orthorhombic Al$_2$S$_2$BrI in Pmm2 by MACE-MPA-0+D3(BJ) (machine-learned potential) → ΔE$_f$ -1.17 eV atom⁻¹
manganese dicyanamide (Mn(dca)2) by r2SCAN → ΔE$_f$ 0.18 eV atom⁻¹
hexagonal Pt$_6$Pd$_2$LaCaB$_2$ in P6/mmm by r2SCAN → ΔE$_f$ -0.84 eV atom⁻¹
IrPdSb in P21/m by r2SCAN → ΔE$_f$ -0.25 eV atom⁻¹
trigonal Y$_2$Rb$_2$Se$_3$S in P3m1 by r2SCAN+rVV10 → ΔE$_f$ -2.07 eV atom⁻¹
orthorhombic Ag$_2$RbF$_3$ in Immm by r2SCAN-L (remark: doubtful: it includes the strain energy of another functional's geometry) → ΔE$_f$ -1.68 eV atom⁻¹
orthorhombic Ga$_2$Ni$_3$GeSi$_3$ in Cmce by r2SCAN → ΔE$_f$ -0.28 eV atom⁻¹
trigonal Bi$_2$TiZr$_3$Sb$_2$ in P3m1 by r2SCAN-L → ΔE$_f$ -0.48 eV atom⁻¹
tetragonal Au$_2$KAs in I$\bar{4}$2d by r2SCAN+rVV10 → ΔE$_f$ -0.25 eV atom⁻¹
trigonal Zn$_2$BeCaS$_4$ in P3m1 by PBEsol → ΔE$_f$ -1.03 eV atom⁻¹
monoclinic V$_2$InNa$_3$O$_8$ in C2/m by r2SCAN → ΔE$_f$ -2.37 eV atom⁻¹
triclinic C$_7$H$_7$N$_{13}$O$_7$ in P$\bar{1}$ by r2SCAN+rVV10 → ΔE$_f$ -0.12 eV atom⁻¹
hexagonal Y$_4$SnC$_2$Bi in P$\bar{6}$m2 by PBEsol → ΔE$_f$ -0.64 eV atom⁻¹
trigonal Ni$_2$CeBa$_3$O$_8$ in P$\bar{3}$m1 by r2SCAN+U → ΔE$_f$ -2.39 eV atom⁻¹
tetragonal VNaCs$_2$ClF$_5$ in I4mm by PBEsol → ΔE$_f$ -2.65 eV atom⁻¹
monoclinic NaKSb$_2$S$_4$ in C2 by r2SCAN+rVV10 → ΔE$_f$ -0.82 eV atom⁻¹
tetragonal In$_2$ScLa$_5$N$_2$ in I4/mmm by LDA → ΔE$_f$ -1.03 eV atom⁻¹
orthorhombic Mg$_6$Ca$_6$Sr in Immm by r2SCAN → ΔE$_f$ -0.04 eV atom⁻¹
tetragonal Ag$_2$Sc$_4$O in I4/mmm, ISPIN = 1 by r2SCAN → ΔE$_f$ -0.98 eV atom⁻¹
CaCdPH in R-3m by r2SCAN → ΔE$_f$ -0.71 eV atom⁻¹
monoclinic AcSm$_2$K$_3$Se$_6$ in C2/m by r2SCAN+rVV10 → ΔE$_f$ -2.06 eV atom⁻¹
trigonal V$_2$WTaS$_8$ in P3m1 by r2SCAN (remark: doubtful: it includes the strain energy of another functional's geometry) → ΔE$_f$ -1.05 eV atom⁻¹
orthorhombic VHf$_2$TiO$_8$ in C222 by SOGGA11 (remark: doubtful: it includes the strain energy of another functional's geometry) → ΔE$_f$ -2.77 eV atom⁻¹
monoclinic Zn$_2$CdTe$_3$ in Cc by SevenNet-l3i5+D3(BJ) (machine-learned potential) → ΔE$_f$ -0.39 eV atom⁻¹